Computed values

compound  symmetry  case  theory  result
Co2Si  P-62m  -  PET-OMat-S (machine-learned potential)  lowest optical phonon at the zone centre (negative if imaginary) 107.4 cm⁻¹
LiSbTe2  R-3m, No. 166  -  DFT (PBEsol)  lowest optical phonon at the zone centre (negative if imaginary) 65.36 cm⁻¹
IrRhPt10  I4/mmm, No. 139  biaxial ε∥ = -1.5%, (001) plane  PET-OMAD-S (machine-learned potential)  lowest optical phonon at the zone centre (negative if imaginary) 47.63 cm⁻¹
VAu  P21/m, No. 11  -  DFT (PBEsol)  lowest optical phonon at the zone centre (negative if imaginary) 37.02 cm⁻¹
Ti3Sn  Pm-3m, No. 221  biaxial ε∥ = +1.6%, (001) plane  r2SCAN meta-GGA  lowest optical phonon at the zone centre (negative if imaginary) 151.6 cm⁻¹
CuAgCdSiS2Te2  C2, No. 5  -  PET-OMat-S (machine-learned potential)  lowest optical phonon at the zone centre (negative if imaginary) 29.95 cm⁻¹
InSbS3  C2/m, No. 12  biaxial ε∥ = +0.5%, (100) plane  r²SCAN+D3(BJ)  lowest optical phonon at the zone centre (negative if imaginary) -31.02 cm⁻¹
tetragonal TiIr  -  -  DFT (PBEsol)  lowest optical phonon at the zone centre (negative if imaginary) 193.7 cm⁻¹
WMoS3Se  P3m1, No. 156  +3.6% strain applied along the [0001] axis  PET-MAD-S 1.6+D3(BJ) (machine-learned potential)  lowest optical phonon at the zone centre (negative if imaginary) 17.71 cm⁻¹
LiAlS2O8  C2/m, No. 12  -  r2SCAN meta-GGA  lowest optical phonon at the zone centre (negative if imaginary) 65.90 cm⁻¹; mean electronic relative permittivity 2.508; long-wavelength refractive index (mean over directions) 1.584
Re2GaC  P63/mmc, No. 194  -  r2SCAN meta-GGA  lowest optical phonon at the zone centre (negative if imaginary) -42.17 cm⁻¹
CaZnGe  P63/mmc, No. 194  -  HSE06 hybrid DFT  lowest optical phonon at the zone centre (negative if imaginary) 62.10 cm⁻¹